1. LiCaCoH₆ (space group F-43m): DFT (r2SCAN) convex hull distance ΔE_hull 0.0 meV/atom, cohesive energy 2.98 eV atom⁻¹, ρ_calc 2.42 g/cc
2. AgH₃F₆ (space group P-1): r²SCAN+rVV10 convex hull distance ΔE_hull 27 meV/atom, cohesive energy 3.00 eV atom⁻¹, ρ_calc 3.52 g/cc
3. TbCuB₅O₁₀ (space group Ibam): r²SCAN+U (remark: 4f levels left out) convex hull distance ΔE_hull 27 meV/atom, ρ_calc 4.30 g/cc, total magnetization excluding 4f moments 1 μB per formula unit
4. K₂TiO₂S (space group C2/c): DFT (r2SCAN) convex hull distance ΔE_hull 0.0 meV/atom, cohesive energy 4.87 eV atom⁻¹, ρ_calc 2.75 g/cc